{"compound": "C3H3BrN2O3", "space_group": "P21/m", "system": "(001) plane strained biaxially by -0.5%", "method": "HISS", "theoretical smallest valence-to-conduction band gap at the same k-point [eV]": 4.667}
{"compound": "Ca5Pb9MnSi9O33", "space_group": "P-6", "method": "r2SCAN+U", "elastic stiffness C11 [GPa]": 80.7, "elastic stiffness C12 [GPa]": 17.5, "elastic stiffness C13 [GPa]": 25.9, "elastic stiffness C33 [GPa]": 158, "elastic stiffness C44 [GPa]": 28.3}